compound; space group; system; method; remark; result; experimental value
Mn6PtRu; P4/mmm; -; r²SCAN+SOC; -; Ru orbital magnetic moment (spin quantization axis along a) 0.010 Bohr magnetons; -
Al2Co2Ti; R3m; -; PBEsol+DMFT; -; "largest lasting magnetic moment of any d shell in the paramagnetic regime 0.378 Bohr magnetons; max. d-shell μ_inst 1.651 Bohr magnetons; quasiparticle mass renormalization 1.574"; -
Au7Si4Y3; C2/m; -; r2SCAN; -; "shear modulus G 45 GPa; Young's modulus of elasticity 121 GPa"; -
MgCdTe2; P3m1; Li on Mg's site, in the growth that favours it most; r²SCAN+rVV10 with HSE06 band edges; -; "ΔEf(q = +1) with the Fermi energy at the VBM 1.50 eV; ΔEf(q = 0) with the Fermi energy at the VBM 1.13 eV; ΔEf(q = -1) with the Fermi energy at the VBM 1.28 eV"; -
Hf2TaCo2; Immm; -; r2SCAN; -; "Fermi-level DOS projected onto Hf 5d orbitals (per eV per Hf atom) 0.84; Fermi-level DOS projected onto Ta 5d orbitals (per eV per Ta atom) 0.67; Fermi-level DOS projected onto Co 3d orbitals (per eV per Co atom) 0.59"; -
Mg2As; I4/mmm; -; r2SCAN; -; "colour parameter L* 77; CIE 1976 a* coordinate -7; b* value 8; chroma C* 11"; -
HfMn2; R-3m; -; r2SCAN; -; "Fermi-level DOS projected onto Hf 5d orbitals (per eV per Hf atom) 0.53; Fermi-level DOS projected onto Mn 3d orbitals (per eV per Mn atom) 0.52"; -
CoCu8O24Ta6Zn; R3; -; r²SCAN+U; -; "D_calc 8.04 g/cc; formation energy with respect to competing phases 70 meV atom⁻¹"; -
Al2Ba2O5; Imma; -; r2SCAN; -; average electronic permittivity εel 3.71; -
Bi4GeTe7; P-3m1; applied [1-100]–[0001] shear of +4.5%; r²SCAN+rVV10; -; "mean nearest-neighbour (NN) spacing 3.037 Å; distance from tellurium to the closest atom in its first coordination shell 2.975 Å; longest center-to-vertex distance in the Te coordination polyhedron 3.272 Å"; -
As2BiHoO8; I-4m2; -; r2SCAN; -; lattice thermal conductivity along the most conductive direction at 300 K (BTE, r2SCAN) 6.58 W m⁻¹ K⁻¹; -
NaO8PrW2; C2/m; -; r2SCAN; 4f levels left out; theoretical band-gap energy 4.12 eV; -
Cs2CaCdI6; P-3m1; -; r²SCAN+rVV10; -; "principal EFG component Vzz at the Cs site 1.99 ×10²¹ V/m²; EFG asymmetry parameter η at the Cs site 0.00; Cs NQCC (absolute value) 0.165 MHz; frequency of the uppermost Cs NQR line 0.035 MHz; principal EFG component Vzz at the Ca site -0.114 ×10²¹ V/m²; EFG asymmetry parameter η at the Ca site 0.00"; -
orthorhombic ClKO4; -; -; HSEsol; -; theoretical band-gap energy 8.12 eV; band gap 6.0 eV (approximate value)
La5Ru2Sn; I4/mcm; -; r2SCAN; -; "average net Bader charge per La atom 1.06 e; average net Bader charge per Ru atom -1.72 e; average net Bader charge per Sn atom -1.87 e"; -
ordered Mg0.5Hg0.5S; Cm; 300 K; r2SCAN; -; "κ_lat 1.5 W m⁻¹ K⁻¹; phonon thermal conductivity of the isotopically pure crystal 1.5 W m⁻¹ K⁻¹; lattice thermal conductivity at a grain size of 100 nm 1.2 W m⁻¹ K⁻¹; thermal diffusivity α (lattice only) 0.94 mm²/s; volumetric heat capacity at constant volume 1.55 MJ/(m³ K); heat-capacity-weighted phonon–phonon linewidth in per cent of frequency 4.0"; -
FeZrF6; Immm; -; r²SCAN+U; -; b-axis electron effective mass 2.0 m_0; -
CCoGd (101) surface; P4_2/mmc; terminated by a half-occupied layer of Co over Gd; r2SCAN; -; Δz of surface Co (positive away from the slab center) -0.59 Å; -
LiZnInN2; I212121; -; HSE06; -; magnetic moment 0.00 Bohr magnetons per atom; -
GeIrTa; P4/nmm; -; PBEsol; -; "density of states within about 0.4 eV of the Fermi energy 0.338 states/eV per atom; energy relative to the ordered F-43m structure 305.6 meV atom⁻¹"; -
BaPd(NO2)4·H2O; P2_1/c; -; r2SCAN; -; "hydrogen 1s occupation number per atom 0.3; barycentre of the filled part of the H 1s band referenced to the valence band edge Ev -7.63 eV; oxygen 2p occupation number per atom 4.5; barycentre of the filled part of the O 2p band referenced to the valence band edge Ev -4.19 eV"; -
C18H24CuN6O10; P-1; -; r²SCAN+rVV10; -; E_form -0.42 eV/atom; -
BaV2(P2O7)2; C2/c; -; r²SCAN+U; -; "elastic stiffness C11 185 GPa; elastic stiffness C12 26.7 GPa; elastic stiffness C13 33.3 GPa; elastic stiffness C22 130 GPa; elastic stiffness C23 12.9 GPa; elastic stiffness C33 115 GPa"; -
ilmenite-type O3TiZn; -; Ir_Ti center, 12.5% Ir-doped; optB88-vdW; -; "theoretical maximum gap around the Fermi energy 1.538 eV; theoretical electronic gap between occupied and empty levels 0.000 eV"; undoped O3TiZn (R-3): band gap 3.06 eV
F3H6InN2; C2/m; -; r²SCAN+rVV10; -; "N NQCC (absolute value) 2.11 MHz; frequency of the uppermost N NQR line 1.78 MHz"; -
antiperovskite Mn4N; Pm-3m; -; r2SCAN; -; "D_calc 6.19 g/cc; formation energy with respect to competing phases -17 meV atom⁻¹; cohesive energy (E_coh) 3.85 eV/atom; D(EF) 0.44 per eV per atom"; density 6.76 g/cm³ (X-ray)
ordered CoPSe0.25S0.75; R3; biaxially strained by +1.2% in the (10-10) plane; r2SCAN; -; "strain-induced change in total energy 4.173 meV atom⁻¹; average in-plane normal stress (+ tensile, − compressive) 4.027 GPa"; -
Ba3As2P; P-62m; -; HSE06; -; "theoretical minimum direct band gap 1.13 eV; theoretical band gap including spin-orbit coupling 0.93 eV"; -
amorphous Zr14Te19.3O66.7; -; -; r²SCAN+rVV10; "a learned potential made the glass; this method failed its lab check; its conductivities tend to be low"; "diffuson thermal conductivity (Allen-Feldman) at 300 K 0.585 W m⁻¹ K⁻¹; thermal diffusivity coefficient at 300 K 0.278 mm²/s"; -
Hf5Sc5Sn6; Amm2; -; r2SCAN; -; magnetic moment 0.00 Bohr magnetons per atom; -
Ga7SiSr2; P-4m2; -; r2SCAN; -; "gallium 4s occupation number per atom 1.1; Ga 4s-band center vs. EF (occupied states) -6.78 eV; gallium 4p occupation number per atom 2.3; Ga 4p-band center vs. EF (occupied states) -3.61 eV; silicon 3p occupation number per atom 2.7; Si 3p-band center vs. EF (occupied states) -3.64 eV"; -
ErISe; Pmmn; -; r²SCAN+rVV10 and r²SCAN; -; "frequency of the strongest IR mode 165 1/cm; integrated intensity of the strongest infrared absorption band 268 km/mol; total intensity of the IR-active modes 536 km/mol; frequency of the highest polar LO mode 228 1/cm"; -